Computed values

| Formula | Symmetry | Theory | Result |
|---|---|---|---|
| monoclinic Ba$_{7}$ScTa$_{16}$O$_{48}$ | Cm | B3LYP | unit cell volume (144 atoms) 2291 Å³ |
| hexagonal CaTiN$_{2}$ | P$\bar{6}$m2 | DFT (r2SCAN) | unit cell volume 54.73 Å³; number of formula units Z 1 |